Simulation summary

* WMnFeAl (F-43m): PBEsol+DMFT max. long-lived d moment (PM state) 0.087 μ_B, maximum short-time (τ = 0) d-shell moment 1.771 μ_B, ratio of the quasiparticle effective mass to the band mass 1.219
* KSrHgAs (F-43m): PBEsol ΔH_f -0.60 eV/atom
* Ra2RuF8 (C2/m): r2SCAN magnitude of the Ru spin magnetic moment with spin-orbit coupling 1.14 μ_B
* Cs3SbO3 (P2_13): HSE06 electronic dielectric constant 3.16, refractive index n 1.78, birefringence δ 0.000, electronic zero-frequency reflectivity R(0) 0.078, electronic polarizability 18.7 Å³ per formula unit
* AgGeSiP3(11-1) (Cm): r2SCAN surface energy σ 0.53 J/m^2
* NbMo2Se2Te4 (P3m1), at 4.5 GPa: r²SCAN+rVV10 ΔV/V_0 -8.755 %
* C14H11ErN2O11 (P-1): r²SCAN+rVV10 cell volume per atom 9.6 Å^3/atom
* Hf2Pt3Ag (P4mm): r2SCAN plasma frequency 4.67 eV, v_F,rms 7.19 ×10⁵ m/s, interconnect figure of merit ρλ 16.9 ×10⁻¹⁶ Ω m², ω_p,min 4.00 eV, maximum plasma frequency 4.97 eV, ρ_0λ along the best axis 14.6 ×10⁻¹⁶ Ω m²
* B11 TiAg: r2SCAN unscreened Drude plasma frequency ħω_p 3.74 eV, minimum principal-axis bare plasma energy ħω_p,min 3.04 eV, lowest plasmon energy 11.26 eV, plasmonic quality factor −ε_1/ε_2 at 633 nm 0.26, fraction of incident sunlight absorbed by an opaque specimen 41 %, fraction of daylight transmitted by a 10-nm-thick film 20 %
* Ni6GaAl2 (P-3m1): r2SCAN EFG V_zz (Ga) 0.10 ×10²¹ V/m², quadrupole asymmetry parameter for gallium 0.00, magnitude of e²qQ/h at the Ga site 0.433 MHz, highest-frequency Ga NQR line 0.216 MHz, EFG V_zz (Al) 0.04 ×10²¹ V/m²
* BiMgTaO5 (Pbca): r²SCAN shifted to the HSE06 gap direct absorption edge (α = 1 μm⁻¹) 4.62 eV, calculated absorption edge offset above E_g 0.29 eV, direct absorption edge (α = 10 μm⁻¹) 4.84 eV, α at 589 nm (direct transitions only) 0.00 per μm, photovoltaic efficiency limit of a 0.5 μm film from direct optical transitions 0.0 %
* CaFe4As3 (Pnma): r2SCAN imaginary part of the interband dielectric function at 0.5 eV 41, imaginary part of the interband dielectric function at 0.75 eV 35, imaginary part of the interband dielectric function at 1 eV 29, imaginary part of the interband dielectric function at 1.25 eV 26, imaginary part of the interband dielectric function at 1.5 eV 22, imaginary part of the interband dielectric function at 2 eV 14